Simulation summary

r2SCAN+rVV10 with HSE06 band edges run on W3MoSe8 (P-6m2), W vacancy, site 1a at 0 0 0 (remark: further charges may be stable) finished: unpaired electrons (charge +1) = 1, unpaired electrons (charge -2) = 0.00
r2SCAN with HSE06 band edges run on YAM (Al2Y4O9), native Y interstitial finished: unpaired electrons (charge -3) = 0.00
r2SCAN+rVV10 with HSE06 band edges run on rhombohedral BeK4P2 (R-3m), K-site vacancy, direct coordinates 0 0 0.21, Wyckoff symbol 6c (remark: further charges may be stable) finished: unpaired electrons (charge 0) = 1, unpaired electrons (charge -1) = 0.00
r2SCAN+rVV10 with HSE06 band edges run on Ag2ZnSnTe4 (I-4), Sb on Sn's site finished: unpaired electrons (charge +1) = 0.00, unpaired electrons (charge 0) = 1, unpaired electrons (charge -1) = 0.00
r2SCAN with HSE06 band edges run on orthorhombic Li4CaB10O20H4 (Pnc2), Li antisite on the Ca site (remark: further charges may be stable) finished: unpaired electrons (charge 0) = 1, unpaired electrons (charge -1) = 0.00
r2SCAN with HSE06 band edges run on tetragonal Al3AgAs2Se2 (P-4m2), Al-site vacancy, 2f site at (0.5, 0.5, 0.26) finished: unpaired electrons (charge +2) = 1, unpaired electrons (charge +1) = 0.00, unpaired electrons (charge -1) = 0.00, unpaired electrons (charge -2) = 1, unpaired electrons (charge -3) = 0.00
r2SCAN with HSE06 band edges run on monoclinic YSeO3F (P21/m), O-site vacancy, 2e Wyckoff site, (x, y, z) = (0.08, 0.25, 0.48) (remark: further charges may be stable) finished: unpaired electrons (charge +2) = 0.00, unpaired electrons (charge +1) = 1, unpaired electrons (charge 0) = 0.00
r2SCAN+rVV10 with HSE06 band edges run on tetragonal AlInCu2Te4 (I-42m), Ni replacing Cu (remark: further charges may be stable) finished: unpaired electrons (charge +1) = 2, unpaired electrons (charge 0) = 1, unpaired electrons (charge -1) = 0.00
r2SCAN+rVV10 with HSE06 band edges run on trigonal CaBa2Te3 (P-3m1), N replacing Te, Wyckoff 2d, x = 1/3, y = 2/3, z = 0.86 finished: unpaired electrons (charge +2) = 1, unpaired electrons (charge +1) = 0.00, unpaired electrons (charge 0) = 1, unpaired electrons (charge -1) = 0.00
r2SCAN+rVV10 with HSE06 band edges run on chalcopyrite SnCdP2, O replacing P finished: unpaired electrons (charge +1) = 0.00, unpaired electrons (charge 0) = 1, unpaired electrons (charge -1) = 0.00
r2SCAN with HSE06 band edges run on Zr5Ti7O24 (Pc), Nb on Ti's site, site 2a at 0.35 0.08 0.75 finished: unpaired electrons (charge +1) = 0.00, unpaired electrons (charge 0) = 1